Computed values

r2SCAN + spin-orbit coupling run on triclinic AgC3N2H6S (P-1), electrons in the conduction band finished: Seebeck coefficient at 900 K (doping 1e+18 per cm³) = -668 μV/K, Seebeck coefficient at 900 K (doping 1e+19 per cm³) = -470 μV/K, Seebeck coefficient at 900 K (doping 1e+20 per cm³) = -274 μV/K, Seebeck coefficient at 900 K (doping 1e+21 per cm³) = -97 μV/K
r2SCAN run on orthorhombic Nb3AuAl3 (Cmcm) finished: density = 7.77 g/cm³, energy above competing phases = 195 meV/atom, cohesive energy = 5.04 eV/atom, states at Fermi level = 0.39 per eV per atom
r2SCAN+rVV10 run on Cu3GaTe4 (I-42m), (211) surface finished: surface energy = 0.58 J/m²
r2SCAN run on CaF2, H migration by the interstitial mechanism, fluorite-type, charge -1 (remark: this method missed its lab check) finished: migration barrier (in all three dimensions) = 0.60 eV
r2SCAN+U run on Tutton salt K2Co(SO4)2·6H2O finished: magnetisation = 0.11 T
HSE12 run on hexagonal BaHOBr (P63mc), on the lattice of SrHOBr (remark: doubtful) finished: hole mass (harmonic mean over directions) = 2.449 m_e
r2SCAN + spin-orbit coupling run on trigonal Li3DySb2 (P-3m1) (remark: The undoped crystal's own electrons and holes change the coefficient by 10 μV/K or more up to 10¹⁹ per cm³ at 300 K, up to 10²⁰ at 600 K and up to 10²⁰ at 900 K, and the second set's often at heavier doping and lower temperature too. Those values, of which some even have their sign reversed, hang on the overlap, and on giving electrons and holes the same relaxation time. r2SCAN can close a real gap. In the DFT code and without spin-orbit coupling, HSE06 gives these bands a gap of 0.12 eV) finished: undoped Seebeck coefficient with scattering by density of states (300 K) = 62 μV/K, undoped Seebeck coefficient with scattering by density of states (600 K) = 57 μV/K, undoped Seebeck coefficient with scattering by density of states (900 K) = 52 μV/K
r2SCAN run on LiGeSbTe3 (Imm2), (103) surface finished: surface energy = 0.17 J/m²
r2SCAN + spin-orbit coupling run on ScAs3O9 (Cc), electrons finished: Seebeck coefficient at 600 K (doping 1e+18 per cm³) = -526 μV/K, Seebeck coefficient at 600 K (doping 1e+19 per cm³) = -330 μV/K, Seebeck coefficient at 600 K (doping 1e+20 per cm³) = -149 μV/K, Seebeck coefficient at 600 K (doping 1e+21 per cm³) = -27 μV/K
r2SCAN, against HSE06's band edges run on alpha-BiTaO4, Zn on the Bi site (Zn(Bi)) finished: defect's donor level, below the conduction-band bottom = 3.78 eV, defect's acceptor level, above the valence-band top = 0.67 eV, defect's deepest level, from the nearer band edge = 0.67 eV
r2SCAN run on hexagonal YHTe (P-6m2) finished: electron density of states mass = 1.2 m_e, effective density of conduction states at 300 K = 3.5e+19 per cm³, distance to the next conduction band = 0.00 eV, hole mass = 0.24 m_e, hole density of states mass = 0.30 m_e, effective density of valence states at 300 K = 4e+18 per cm³
r2SCAN+U run on monoclinic MnVO4 (Cm) finished: density = 4.45 g/cm³